{"compound": "Al1 Ni5 Se8", "space_group": "No. 216", "method": "HSE", "computed energy gap for one spin direction [eV]": 1.61}
{"compound": "Cd1 O8 Rb1 S2", "space_group": "No. 147", "method": "HSE", "computed energy gap for one spin direction [eV]": 6.58}
{"compound": "K1 O8 Os2", "space_group": "No. 2", "method": "HSE", "computed energy gap for one spin direction [eV]": 4.48}
{"compound": "Ca1 O6 Pb2 Ru1", "space_group": "No. 148", "method": "HSE", "computed energy gap for one spin direction [eV]": 1.21}
{"compound": "Ca2Co(CN)2", "space_group": "Ibam", "method": "HSE", "computed energy gap for one spin direction [eV]": 1.13}
{"compound": "Cu1 Fe4 La3 O15 Sr2", "space_group": "No. 166", "method": "HSE", "computed energy gap for one spin direction [eV]": 2.80}
{"compound": "Na1 O4 Ti2", "space_group": "No. 62", "method": "HSE", "computed energy gap for one spin direction [eV]": 4.99}
{"compound": "Ba3 Bi1 O9 Sc2", "space_group": "No. 164", "method": "HSE", "computed energy gap for one spin direction [eV]": 4.18}
{"compound": "ordered MnSe1.5S0.5", "space_group": "No. 164", "method": "HSE", "computed energy gap for one spin direction [eV]": 1.58}
{"compound": "Hg2CrTa2Se6", "space_group": "C2/m", "method": "HSE", "computed energy gap for one spin direction [eV]": 0.62}
{"compound": "Ce1 Na2 Pa2 Se6", "space_group": "No. 12", "method": "HSE", "computed energy gap for one spin direction [eV]": 3.09}
{"compound": "Ag2 In1 Mn1 S4", "space_group": "No. 82", "method": "HSE", "computed energy gap for one spin direction [eV]": 2.82}